crystal, symmetry, theory, real part of the dielectric function at 633 nm, imaginary part of the dielectric function at 633 nm
B2Os3Pu, #191, DFT-r2SCAN, -2.4, 17
CuS4Sn2, #227, DFT-r2SCAN, 8.0, 5.1
MnTiW2, #216, DFT-r2SCAN, -5.9, 31
AgAuCu2, #123, DFT-r2SCAN, -11, 5.1
As2C2Ta3V, #156, DFT-r2SCAN, 0.63, 23
IrNiSi4Y2, #38, DFT-r2SCAN, 2.7, 14
Al3IrSr2, #194, DFT-r2SCAN, 5.2, 16
CuIrMg4, #97, DFT-r2SCAN, -6.1, 15